Simulation summary

## Ge1 Hg1 O3 (R-3c, no. 167)
r2SCAN+D3(BJ) results
directional harmonic mean hole mass ⟨1/mh*⟩⁻¹: 1.994 m0

## Ba1 Bi1 Hg1 Na1 (F-43m, no. 216)
vdW-DF-C09 results
remark: doubtful
directional harmonic mean hole mass ⟨1/mh*⟩⁻¹: 0.210 m0

## B2 O6 U1 (C2/c, no. 15), two-dimensional (2D) nanosheet, number of layers: 1
rVV10 results
directional harmonic mean hole mass ⟨1/mh*⟩⁻¹: 4.813 m0

## CsKAu2Cl8 (P-1), 2 + 2 superlattice
DFT (PBEsol) results
remark: doubtful
directional harmonic mean hole mass ⟨1/mh*⟩⁻¹: 5.036 m0

## Au2B2STe2Se (C2)
DFT (PBEsol) results
directional harmonic mean hole mass ⟨1/mh*⟩⁻¹: 0.573 m0

## cubic CaSiO3 perovskite (Pm-3m)
TPSS results
directional harmonic mean hole mass ⟨1/mh*⟩⁻¹: 0.879 m0

## gahnite (ZnAl2O4), +1% uniaxial deformation along [110]
LAK results
remark: doubtful
directional harmonic mean hole mass ⟨1/mh*⟩⁻¹: 1.005 m0

## In2Al3As2Sb3 (R3m)
TASK results
directional harmonic mean hole mass ⟨1/mh*⟩⁻¹: 0.200 m0